According to r2SCAN with the coupling to phonons, TiMo<sub>2</sub>C<sub>2</sub> (P-3m1) has an electronic heat capacity coefficient γ<sub>el</sub> (r2SCAN functional) of 6.12 mJ/(mol K²).
At the r2SCAN with HSE06 band edges level, an oxygen interstitial in Dy(IO<sub>3</sub>)<sub>3</sub> (P2<sub>1</sub>/c) (remark: 4f levels left out) shows a (3+/2+) defect level below the bottom of the conduction band of 4.74 eV, a (2+/+) defect level above the top of the valence band of 1.16 eV, a (2+/+) defect level below the bottom of the conduction band of 3.74 eV, a (+/0) defect level above the top of the valence band of 1.37 eV and a (+/0) defect level below the bottom of the conduction band of 3.53 eV.
According to r2SCAN+rVV10, HfSiO<sub>4</sub>(100) covered by Rh(001) (remark: this method failed a lab check: a work of adhesion's change between two substrates) has an interface separation energy of 1.24 J m⁻², a min(W<sub>sep</sub>, 2γ_metal) of 1.24 J m⁻² and an angle of contact of 127 degrees.
According to GGA-PBEsol, CsZnInCl6 (P312) has a bulk elastic modulus of 19 GPa.
According to r²SCAN, PbCd<sub>2</sub>UO<sub>6</sub> (R-3) has an electron effective mass m<sub>n</sub>* (density of states) of 47 mₑ, a N<sub>C</sub> (300 K) of 8e+21 per cm³, an energy separation between the two lowest conduction bands of 0.45 eV, an effective mass of holes of 2.3 mₑ, a valence band DOS mass of 2.9 mₑ and a N<sub>v</sub> at 300 K of 1.2e+20 per cm³.
At the r²SCAN level, BaPt5Ga3 (Cmcm) shows a color coordinate L* of 79, a redness (a*) of -1, a b* value of 2 and a colour coordinate C* (CIELAB) of 2.
According to r2SCAN + SOC, C<sub>5</sub>H<sub>3</sub>ClCuNS (P2<sub>1</sub>/c) has an energy separation of the spin-split valence bands of 0.00 meV, a linear-in-k valence-band spin-splitting parameter of 0.00 eV Å, an energy separation of the spin-split conduction bands of 0.00 meV and a linear spin-splitting coefficient of the conduction band of 0.00 eV Å.
According to r2SCAN+rVV10, non-crystalline Si<sub>11</sub>Te<sub>57</sub>S<sub>32</sub> (remark: a learned potential made the glass; the alloy has partly unmixed; this method failed its lab check; its conductivities tend to be low) has a thermal conductivity (Allen-Feldman, 300 K) of 0.144 W/(m·K) and a D<sub>th</sub> at 300 K of 0.122 mm²/s.
According to r2SCAN+rVV10, CsCu2NbTe4 (Pna21) has an elastic constant C<sub>44</sub> of 17.5 GPa, an elastic constant C<sub>55</sub> of 15.2 GPa and an elastic constant C<sub>66</sub> of 4.8 GPa.
At the GGA-PBEsol level, Tl3ErV2O8 (P-3m1) shows a G<sub>Hill</sub> of 21.02 GPa, a Hill Young's modulus E<sub>H</sub> of 55.78 GPa, a single-crystal elastic constant C11 of 106.0 GPa, a single-crystal elastic constant C12 of 42.53 GPa, a single-crystal elastic constant C13 of 26.49 GPa and a single-crystal elastic constant C33 of 85.72 GPa.
At the r2SCAN+U level, MgVP<sub>2</sub>O<sub>7</sub> (P2<sub>1</sub>/c) shows an average QTAIM charge of Mg of 1.78 e, an average QTAIM charge of V of 1.60 e, an average QTAIM charge of P of 3.90 e and an average QTAIM charge of O of -1.60 e.
According to r²SCAN, Y<sub>6</sub>PdZn (I4/mmm) (remark: metallic, and in good metals electrons carry most of the heat) has a B/G of 1.88, a longitudinal elastic wave velocity (v<sub>l</sub>) of 4.09 km s⁻¹, a S-wave velocity V<sub>S</sub> of 2.28 km s⁻¹, an average acoustic velocity of 2.54 km s⁻¹, a Debye temperature of 249 K and an amorphous limit of the lattice thermal conductivity of 0.52 W/(m·K).